Computed values

compound  symmetry  theory  result  measured
Co2AlO4  Imma, No. 74  r2SCAN+U  energy above hull 0.0 meV/atom; density 5.23 g/cm³  -
Co6OF11  Cm, No. 8  r2SCAN+U  energy above hull 25 meV/atom; density 4.65 g/cm³  -
C10H28N32O8  P-1  r2SCAN+rVV10  energy above hull 296 meV/atom; cohesive energy 4.24 eV/atom; density 1.81 g/cm³  -
RbLuO2  R-3m, No. 166  r²SCAN  energy above hull 0.0 meV/atom; cohesive energy 5.64 eV/atom; density 7.47 g/cm³  density = 7.6 g/cm³
Ca5Cu2Rh2O12  P1, No. 1  r2SCAN+U  energy above hull 82 meV/atom; density 4.55 g/cm³  -
CaAl2SiO6  P2/c  r²SCAN  energy above hull 21 meV/atom; cohesive energy 6.39 eV/atom; density 3.43 g/cm³  CaAl2SiO6 (diopside type, C2/c): density = 3.435 g/cm³ (298 K, X-ray)
CrPaZrO6  P-31c, No. 163  r2SCAN+U  energy above hull 299 meV/atom; density 6.98 g/cm³; formation energy with spin-orbit coupling -3.196 eV/atom  -
Cs2Cu2USe4  C2/m  r2SCAN+rVV10  energy above hull 0.0 meV/atom; cohesive energy 4.15 eV/atom; density 6.36 g/cm³  -
YBi3V4O16  C222  r²SCAN  energy above hull 3 meV/atom; cohesive energy 5.54 eV/atom; density 5.78 g/cm³; formation energy with spin-orbit coupling -2.335 eV/atom  -
Ca6Pb2NCl  Fm-3m, No. 225  r2SCAN+rVV10  energy above hull 4 meV/atom; cohesive energy 3.74 eV/atom; density 4.50 g/cm³; formation energy with spin-orbit coupling -1.185 eV/atom  -
olivine LiMnPO4  -  r2SCAN+U  energy above hull 0.0 meV/atom; density 3.46 g/cm³  density = 3.5 g/cm³ (lithiophilite)
ordered Sr2NBr0.5Cl0.5  R-3m, No. 166  r²SCAN  energy above hull 0.0 meV/atom; cohesive energy 4.02 eV/atom; density 4.31 g/cm³  -
YBr2F  Immm, No. 71  r2SCAN+rVV10  energy above hull 51 meV/atom; cohesive energy 4.94 eV/atom; density 3.94 g/cm³  -
BaPbGeS4  P21/m, No. 11  r2SCAN+rVV10  energy above hull 0.0 meV/atom; cohesive energy 4.26 eV/atom; density 4.95 g/cm³; formation energy with spin-orbit coupling -1.125 eV/atom  -
Tl2MoO4  C2, No. 5  r²SCAN  energy above hull 0.0 meV/atom; cohesive energy 4.70 eV/atom; density 6.91 g/cm³; formation energy with spin-orbit coupling -1.624 eV/atom  -
RbHgPd2F8  P-1  r²SCAN  energy above hull 82 meV/atom; cohesive energy 3.10 eV/atom; density 5.44 g/cm³; formation energy with spin-orbit coupling -1.726 eV/atom  -